Calculated properties

| crystal | space group | system | theory | result |
|---|---|---|---|---|
| ScAg2Zn | Cmcm | (001) surface, 6.9 Å film | DFT-r2SCAN | surface energy 1.25 J/m² |
| Mn3Ir5 | Cmmm | - | DFT-r2SCAN | largest atomic moment 3.52 μB; magnetisation 0.22 T; size of the spin polarisation at Fermi level 49 %; lead of parallel spins over the best other order -201 meV per magnetic atom |
| Sc4InN2S | No. 187 | - | DFT-r2SCAN | elastic constant (C11) 245 GPa; elastic constant (C12) 68.5 GPa; elastic constant (C13) 61.3 GPa; elastic constant (C33) 243 GPa; elastic constant (C44) 83.4 GPa |
| TiPdSi | No. 62 | - | MACE-MPA-0 (machine-learned potential) | formation energy -0.85 eV per atom |
| Ir6Cd3AlGa2 | No. 65 | - | PET-OMat-S (machine-learned potential) | volume 15.6 Å³ per atom |
| Zr4AuGa | No. 124 | (101) surface plane, slab thickness = 6.3 Å | DFT-r2SCAN | density of states within about 0.2 eV of the Fermi level 1.189 states/eV per atom |
| RbKBi2S4 | No. 5 | - | r2SCAN+rVV10 | calculated band gap 1.81 eV |
| La3Au2Sb3 | No. 194 | - | r2SCAN+rVV10 | interband ε2 (3 eV) 14; interband ε2 (5 eV) 8.3 |